Calculated properties

Formula; Space group; System; Theory; Result; experimental value
K2H2S; C2/c; -; DD-RSH-CAM; calculated direct gap E_g,dir 6.386 eV; -
rock-salt MnO; Fm-3m; -; vdW-DF3-opt2; heat of formation -1.40 eV/atom; formation enthalpy = -385.22 kJ/mol (manganosite, 298 K, calorimetry)
C12H13FO4; P2_1, monoclinic; -; hybrid DFT (HSE06); "calculated direct band gap 4.54 eV; calculated SOC-corrected band gap 4.50 eV"; -
NbO2; P21/c; -; DFT (r2SCAN); "d(log moment)/d(log volume) 2.70; bulk modulus 228 GPa"; NbO2 (tetragonal, I41/a): bulk modulus = 235.8 GPa (298 K, adiabatic, Hill average from single-crystal constants, ultrasonic pulse)
Lu3 O6 Y1; P3m1, trigonal; -; DD-r2SCANH; calculated energy gap 6.74 eV; -
Al1 Ge1 Pd5; P4/mmm, tetragonal; fixed Pd5SnGe cell; DFT (LDA); electronic DOS in a window of about ±0.2 eV centered on the Fermi energy 0.372 states/eV per atom; -
Bi1 Sc5 Te4 (010) surface; Immm, orthorhombic; 5.8-Å-thick slab; DFT (r2SCAN); "average nearest-neighbor distance 2.910 Å; film thickness t from the outermost nuclear positions 3.751 Å; shortest nearest-neighbor distance 2.896 Å"; -
Ba1 Ge1 O6 Te1; P-6c2, hexagonal; for T = 300 K; DFT (r2SCAN); "κ_lat (a axis) 12 W/mK; b-axis lattice thermal conductivity 12 W/mK; κ_ph ∥ c 5.8 W/mK"; -